First-principles data

| Formula | Symmetry | Method | Result |
|---|---|---|---|
| Tb$_6$IrBr$_{10}$ | No. 2 | r2SCAN+rVV10 | elastic constant (C44) 14.2 GPa; elastic constant (C55) 12.2 GPa; elastic constant (C66) 12.5 GPa; elastic constant (C14) 1.2 GPa; elastic constant (C15) 0.8 GPa; elastic constant (C16) -1.2 GPa |
| ScNi$_3$ | No. 166 | r2SCAN | elastic constant (C11) 270 GPa; elastic constant (C12) 125 GPa; elastic constant (C13) 106 GPa; elastic constant (C33) 297 GPa; elastic constant (C44) 64.2 GPa; elastic constant (C14) 13.3 GPa |
| Na$_5$P$_3$O$_{10}$ | No. 15 | r2SCAN | elastic constant (C46) 1.0 GPa |
| ZrNb$_2$Mn$_3$ | No. 123 | r2SCAN | elastic constant (C11) 143 GPa; elastic constant (C12) 55.2 GPa; elastic constant (C13) 66.7 GPa; elastic constant (C33) 164 GPa; elastic constant (C44) 32.0 GPa; elastic constant (C66) 30.8 GPa |